Calculated properties

Sr3MnTi2O9 in P-3m1 was studied in r2SCAN+U, where its 1D u_rms(Sr) at 0 K equals 0.040 Å, its 1D u_rms(Mn) at 0 K equals 0.033 Å, its 1D u_rms(Ti) at 0 K equals 0.037 Å and its 1D u_rms(O) at 0 K equals 0.058 Å.